Calculated properties

At the r2SCAN level, VCo<sub>6</sub>Ga<sub>5</sub> in Cmmm, No. 65 shows a maximum sphere-projected spin moment of 1.04 μ_B.
At the r2SCAN level, Ca2Mg5Zn4 in Immm shows an interband part of Im ε(ω) at a photon energy of 3 eV of 6.2 and an interband part of Im ε(ω) at a photon energy of 5 eV of 2.4.
At the r2SCAN level, La<sub>2</sub>Ag<sub>2</sub>In<sub>3</sub> in C2/m, No. 12 shows an interband part of Im ε(ω) at a photon energy of 3 eV of 10 and an interband part of Im ε(ω) at a photon energy of 5 eV of 5.9.
At the r2SCAN level, CaAl2Si6O16 in P1 shows a bulk modulus B of 23 GPa.
At the HSE06 level, LaIrSiN in P4/nmm, No. 129 shows a DOS near E<sub>F</sub> (about ±0.2 eV) of 0.211 states/eV per atom.
At the r2SCAN+rVV10 level, C<sub>5</sub>H<sub>6</sub>ClNO<sub>4</sub>S<sub>2</sub> in P2<sub>1</sub>/c, No. 14 shows a formation energy relative to the convex hull of 211 meV atom⁻¹, a cohesive energy of 4.52 eV/atom and a ρ of 1.79 g/cm^3.
According to r2SCAN+rVV10, Sc(OH)<sub>2</sub>Cl in P2<sub>1</sub>/m, No. 11 has a principal component of the electric field gradient at the scandium site of 2.47 ×10²¹ V/m², a quadrupole asymmetry parameter for scandium of 0.24, an absolute value of eQV_zz/h at the scandium nucleus of 13.1 MHz, a maximum scandium nuclear quadrupole resonance (NQR) frequency of 2.80 MHz, a principal component of the electric field gradient at the chlorine site of -6.56 ×10²¹ V/m² and a quadrupole asymmetry parameter for chlorine of 0.69.
According to MS2, Ca4H5F3 in P-43m has an alloy formation enthalpy from the Fm-3m parent compounds CaF<sub>2</sub> and CaH<sub>2</sub> of 1.374 meV atom⁻¹.
At the HSE06 level, CaB<sub>2</sub>S<sub>4</sub> in Cccm, No. 66 shows a calculated bandgap of 3.3 eV.
According to r2SCAN+rVV10, Mn<sub>5</sub>PtAs<sub>2</sub> in C2, No. 5 has an atomic volume of 15 Å³/atom.
According to a dielectric-dependent hybrid with spin–orbit coupling, the SrHf<sub>0.5</sub>Ti<sub>0.5</sub>O<sub>3</sub>/KSbO<sub>3</sub> heterojunction (substrate: SrTiO<sub>3</sub>(001)) has an E<sub>v</sub>(SrHf<sub>0.5</sub>Ti<sub>0.5</sub>O<sub>3</sub>) - E<sub>v</sub>(KSbO<sub>3</sub>) of 0.308 eV, a calculated E<sub>g</sub>(SrHf<sub>0.5</sub>Ti<sub>0.5</sub>O<sub>3</sub>) of 4.808 eV and a calculated E<sub>g</sub>(KSbO<sub>3</sub>) of 1.436 eV.
At the r2SCAN+rVV10 shifted to the HSE06 gap level, Fr2RbAsCl6 in Fm-3m shows a direct absorption edge (α = 10 μm⁻¹) of 4.44 eV, a direct absorption coefficient at 589 nm of 0.00 per μm and a maximum theoretical PV efficiency for a 0.5-micrometer-thick absorber (direct absorption only) of 0.0 %.
At the r2SCAN+rVV10 level, C<sub>7</sub>H<sub>8</sub>N<sub>2</sub>O<sub>4</sub> in P-1, No. 2 shows a calculated bandgap of 2.8 eV.
At the r2SCAN+rVV10 with HSE06 band edges level, hexagonal NbN(10-10)/Ca<sub>4</sub>As<sub>2</sub>O(001) (remark: this method failed a lab check: a barrier's change between two metals on one substrate) shows an electron injection barrier of 1.55 eV and a hole injection barrier of 0.31 eV.
According to r2SCAN, CaPd2F6 in C2/c has a ρ of 4.44 g/cm^3.
At the r2SCAN+U level, Rb2NaMnO4 in P21/m shows an electron density-of-states effective mass of 8.3 m_0, an effective density of states for electrons at room temperature of 6e+20 cm⁻³, an energy separation to the next conduction band of the same spin of 0.00 eV, an energy distance to the bottom of the conduction band of opposite spin of 0.77 eV, a hole effective mass of 9.5 m_0 and an effective hole mass for density of states calculations of 6.7 m_0.
At the r2SCAN level, Ti<sub>3</sub>V<sub>2</sub>O<sub>6</sub> in C2/m, No. 12 shows a ρ of 5.07 g/cm^3, an energy relative to competing phases of 73 meV atom⁻¹, a cohesive energy of 6.41 eV/atom and a N(E<sub>F</sub>) of 0.04 per eV per atom.
At the r2SCAN+U level, RbTlUBr<sub>6</sub> in P-31c, No. 163 shows a calculated bandgap of 1.7 eV.
According to r2SCAN+rVV10 shifted to the HSE06 gap, Bi<sub>4</sub>SnS<sub>7</sub> in P2<sub>1</sub>/m, No. 11 has a calculated absorption onset relative to the band gap of 0.52 eV, a direct absorption edge (α = 10 μm⁻¹) of 2.32 eV, a direct absorption coefficient at 589 nm of 5.2 per μm and a maximum theoretical PV efficiency for a 0.5-micrometer-thick absorber (direct absorption only) of 19.6 %.
At the r2SCAN+U level, SrCrO(AsO<sub>4</sub>) in C2/c, No. 15 shows a 3d orbital population per Cr atom (occupied states) of 4.1, an occupied Cr 3d band center relative to the valence band maximum of -2.68 eV, a 4s orbital population per As atom (occupied states) of 0.5, an occupied As 4s band center relative to the valence band maximum of -10.59 eV, a 4p orbital population per As atom (occupied states) of 1.2 and an occupied As 4p band center relative to the valence band maximum of -7.03 eV.
At the r2SCAN+rVV10 level, C18H24CuN12O10V2 in P-1 shows a Cu magnetic moment of 0.67 μ_B.
At the r2SCAN level, Hf<sub>5</sub>Fe<sub>4</sub>Ir in P4/mmm, No. 123 shows a logarithmic volume derivative of the magnetic moment of 2.77 and a B of 168 GPa.
According to MACE-MPA-0 (machine-learned potential), KUCuTe<sub>3</sub> in Cmcm, No. 63 has an atomic volume of 33 Å³/atom.
At the HSE06 level, Ag2ZnPbS4 in I-4 (-1% biaxial strain in the (001) plane) shows a calculated E<sub>g</sub> (direct) of 0.810 eV, an energy difference ΔE with respect to the unstrained lattice of 0.770 meV atom⁻¹ and an average in-plane stress (tensile positive) of -0.516 GPa.
At the HSE06 level, C<sub>8</sub>H<sub>12</sub>IN<sub>3</sub> in P-1, No. 2 shows a calculated bandgap of 4.5 eV.
At the r2SCAN level, the (001) surface of BiHP4O12 in P-1 (ending in O over O and PO, from the bulk band edges) shows a surface electron affinity χ of 3.4 eV.
According to HSE06, Cd on Ga's site next to Fe on Ga's site in wurtzite GaN in P63mc has an E<sub>b</sub> (Cd<sub>Ga</sub> (q = +1) + Fe<sub>Ga</sub> (q = 0) -> (Cd<sub>Ga</sub>–Fe<sub>Ga</sub>) (q = +1), isolated defects minus complex) of 0.38 eV, an E<sub>b</sub> (Cd<sub>Ga</sub> (q = 0) + Fe<sub>Ga</sub> (q = 0) -> (Cd<sub>Ga</sub>–Fe<sub>Ga</sub>) (q = 0), isolated defects minus complex) of 0.35 eV and an E<sub>b</sub> (Cd<sub>Ga</sub> (q = -1) + Fe<sub>Ga</sub> (q = 0) -> (Cd<sub>Ga</sub>–Fe<sub>Ga</sub>) (q = -1), isolated defects minus complex) of 0.07 eV.
At the r2SCAN level, Pt<sub>5</sub>AuSi in P4/mmm, No. 123 shows a ΔE<sub>f</sub> of -0.3 eV/atom.
At the PBEsol level, Mg<sub>2</sub>ZnSe<sub>2</sub>Te in I-4m2, No. 119 shows a calculated bandgap of 1.5 eV.
According to r2SCAN, LaRuPd2Ga4 in R-3m has an intensity reflection coefficient at 450 nm of 47 %, an intensity reflection coefficient at 550 nm of 50 %, an intensity reflection coefficient at 633 nm of 49 % and an intensity reflection coefficient at 650 nm of 49 %.
According to r2SCAN+rVV10, C<sub>2</sub>H<sub>4</sub>N<sub>6</sub>O in Pnn2, No. 34 has a formation energy relative to the convex hull of 312 meV atom⁻¹, a cohesive energy of 4.39 eV/atom and a ρ of 1.72 g/cm^3.
At the r2SCAN+rVV10 with HSE06 band edges level, a Li-for-Hg substitution in ordered Hg<sub>0.25</sub>Zn<sub>0.75</sub>Se in Pmn2<sub>1</sub>, No. 31 (optimal growth conditions for forming the defect) shows a defect formation energy at mid-gap of 0.02 eV.